We ran CHGNet 0.3.0 (machine-learned potential) on the Lu-Pt compound Lu2Pt (Pnma) (remark: doubtful: it relaxed to a cell whose proportions differ from the given one's by over 8%) and found that its unit cell volume (12 atoms) is 281.0 Å³. We ran r²SCAN on Nb4AlC2P (P-6m2) and found that its unit cell volume is 113.4 Å³, its number of formula units Z is 1 and its volume per atom is 14.17 Å³. We ran r²SCAN+rVV10 on PbVAsO6 (P312) and found that its unit cell volume (Z = 1) is 113.2 Å³ and its volume per atom is 12.57 Å³. We ran r²SCAN+rVV10 on BeSiAsP (Cc) and found that its unit cell volume (Z = 4) is 282.4 Å³. When Cs2AuF4 (cesium gold fluoride) (I4/mmm) is calculated with GGA-PBE, the unit cell volume (Z = 2) is 316.5 Å³. We ran GGA-PBEsol on Hf5N5O2 (C2/m) and found that its unit cell volume is 272.2 Å³ and its number of formula units Z is 2. When open-framework elemental silicon (Si24) is calculated with DFT-LDA, the unit cell volume is 505.2 Å³ and the number of atoms in the cell is 24. When C7H8N4Te (P21) is calculated with r²SCAN+D3(BJ), the unit cell volume is 439.4 Å³ and the number of formula units Z is 2. When Co3P6O20 (C2221) is calculated with r²SCAN+U, the unit cell volume (Z = 4) is 1629 Å³. When Ca2Co2Ge2C (C2/m) is calculated with GGA-PBEsol, the unit cell volume is 224.7 Å³, the number of atoms in the cell is 14 and the volume per atom is 16.05 Å³. We ran r²SCAN on CaHf2SeS3 (Pm) and found that its unit cell volume (Z = 1) is 153.9 Å³ and its volume per atom is 21.99 Å³. When ordered InP0.375As0.625 (Amm2) is calculated with GGA-PBEsol, the unit cell volume (32 atoms) is 868.9 Å³.